{"formula": "Cd₂ZrSiN₄", "sg": "Pc", "xc": "r²SCAN", "net magnetization [μ_B/atom]": 0.00}
{"formula": "Y2Ag2Al", "sg": "Immm", "xc": "r²SCAN", "imaginary part of the interband dielectric function at 3 eV": 4.9, "imaginary part of the interband dielectric function at 5 eV": 6.0}